{"compound": "B1 ScS", "method": "DFT-PBE", "unit cell volume [Å³]": 141.8, "number of atoms in the cell": 8}